First-principles data

r2SCAN+rVV10, harmonic predicts that Zr3Ni3Sb4 in I-43d (element: Sb) has a band-edge frequency ratio f_upper/f_lower of the first phononic bandgap calculated with r2SCAN (1 if no gap exists) of 1.12, a zero-point energy (r2SCAN) of 30.0 meV/atom, a DFT (r2SCAN) vibrational entropy at T = 298 K of 336 J/(mol K), an average vibrational frequency of Sb (r2SCAN) of 145 1/cm, a mean force constant of Sb (r2SCAN) of 170 N/m and a r2SCAN rms vibrational amplitude of Sb per Cartesian direction at 0 K of 0.0332 Å.
r2SCAN, harmonic predicts that hexagonal Cs3Ir2Br9 in P6_3/mmc, hexagonal (element: Cs) has a band-edge frequency ratio f_upper/f_lower of the first phononic bandgap calculated with r2SCAN (1 if no gap exists) of 1.07, a zero-point energy (r2SCAN) of 19.6 meV/atom, a DFT (r2SCAN) vibrational entropy at T = 298 K of 665 J/(mol K), an average vibrational frequency of Cs (r2SCAN) of 49 1/cm and a mean force constant of Cs (r2SCAN) of 20 N/m.
r2SCAN, harmonic gives Sc2RhSi2 in P4/mbm a band-edge frequency ratio f_upper/f_lower of the first phononic bandgap calculated with r2SCAN (1 if no gap exists) of 1.11, a zero-point energy (r2SCAN) of 44.5 meV/atom and a DFT (r2SCAN) vibrational entropy at T = 298 K of 127.5 J/(mol K).
r2SCAN+D4, harmonic gives CdI2-type TiTe2 a band-edge frequency ratio f_upper/f_lower of the first phononic bandgap calculated with r2SCAN (1 if no gap exists) of 1, a zero-point energy (r2SCAN) of 24.4 meV/atom, a DFT (r2SCAN) vibrational entropy at T = 298 K of 117.6 J/(mol K) and an isochoric heat capacity at 298 K from r2SCAN harmonic lattice dynamics of 72.0 J/(mol K).
r2SCAN, harmonic predicts that orthorhombic NaOH in Pbcm, orthorhombic has a band-edge frequency ratio f_upper/f_lower of the first phononic bandgap calculated with r2SCAN (1 if no gap exists) of 1.59, a zero-point energy (r2SCAN) of 133.0 meV/atom and a DFT (r2SCAN) vibrational entropy at T = 298 K of 57.6 J/(mol K). In experiments on NaOH (Cmcm), the standard entropy is 64.46 J/(mol K) (298.15 K).
r2SCAN, harmonic gives cubic Cs2TlIrBr6 in Fm-3m, cubic (element: Cs) a band-edge frequency ratio f_upper/f_lower of the first phononic bandgap calculated with r2SCAN (1 if no gap exists) of 1.09, a zero-point energy (r2SCAN) of 16.1 meV/atom, a DFT (r2SCAN) vibrational entropy at T = 298 K of 540 J/(mol K), an average vibrational frequency of Cs (r2SCAN) of 38 1/cm, a mean force constant of Cs (r2SCAN) of 12 N/m and a r2SCAN rms vibrational amplitude of Cs per Cartesian direction at 0 K of 0.0596 Å.
r2SCAN+rVV10, harmonic gives tetragonal Sr4As2O in I4/mmm, tetragonal (element: Sr) a band-edge frequency ratio f_upper/f_lower of the first phononic bandgap calculated with r2SCAN (1 if no gap exists) of 1.45, a zero-point energy (r2SCAN) of 26.5 meV/atom, a DFT (r2SCAN) vibrational entropy at T = 298 K of 277.9 J/(mol K), an isochoric heat capacity at 298 K from r2SCAN harmonic lattice dynamics of 165.2 J/(mol K), an average vibrational frequency of Sr (r2SCAN) of 112 1/cm and a r2SCAN rms vibrational amplitude of Sr per Cartesian direction at 298 K of 0.117 Å.
r2SCAN+rVV10, harmonic gives KIrTe2 in R-3m (element: Te) a band-edge frequency ratio f_upper/f_lower of the first phononic bandgap calculated with r2SCAN (1 if no gap exists) of 1, a zero-point energy (r2SCAN) of 23.9 meV/atom, a DFT (r2SCAN) vibrational entropy at T = 298 K of 157.2 J/(mol K), an average vibrational frequency of Te (r2SCAN) of 135 1/cm, a mean force constant of Te (r2SCAN) of 150 N/m and a r2SCAN rms vibrational amplitude of Te per Cartesian direction at 0 K of 0.0349 Å.